Computed values

r2SCAN run on tetragonal Cu2NbTiGe4 (space group P4mm, No. 99) finished: real part of the dielectric constant at a wavelength of 633 nm = 3.9, Im(ε) at 633 nm = 28
r2SCAN run on ScPd4Ga3 (space group R-3m) finished: real part of the dielectric constant at a wavelength of 633 nm = -2.5, Im(ε) at 633 nm = 13
r2SCAN run on tetragonal SnRu5Zr2Si2 (space group P4/mbm, No. 127) finished: real part of the dielectric constant at a wavelength of 633 nm = 15, Im(ε) at 633 nm = 22
r2SCAN run on tetragonal Ga4Ir5Co (space group P4/mmm, No. 123) finished: real part of the dielectric constant at a wavelength of 633 nm = 3.6, Im(ε) at 633 nm = 21
r2SCAN run on monoclinic AgRh2Mg8 (space group C2/m, No. 12) finished: real part of the dielectric constant at a wavelength of 633 nm = -6.0, Im(ε) at 633 nm = 17
r2SCAN run on monoclinic RhY6S5 (space group C2/m, No. 12) finished: real part of the dielectric constant at a wavelength of 633 nm = -3.0, Im(ε) at 633 nm = 9.2
r2SCAN run on V2CAs MAX phase finished: real part of the dielectric constant at a wavelength of 633 nm = -2.2, Im(ε) at 633 nm = 20
r2SCAN run on hexagonal CuY2As2 (space group P63/mmc, No. 194) finished: real part of the dielectric constant at a wavelength of 633 nm = 4.9, Im(ε) at 633 nm = 18
r2SCAN run on monoclinic CuMg3La (space group P21/m, No. 11) finished: real part of the dielectric constant at a wavelength of 633 nm = -13, Im(ε) at 633 nm = 18
r2SCAN run on monoclinic ZnMgCa (space group P21/c, No. 14) finished: real part of the dielectric constant at a wavelength of 633 nm = -16, Im(ε) at 633 nm = 9.8
r2SCAN run on YSc2MgPt2 (space group P-3m1) finished: real part of the dielectric constant at a wavelength of 633 nm = -3.5, Im(ε) at 633 nm = 12
r²SCAN+rVV10 run on cubic ThTe (space group Pm-3m, No. 221) finished: real part of the dielectric constant at a wavelength of 633 nm = 0.66, Im(ε) at 633 nm = 11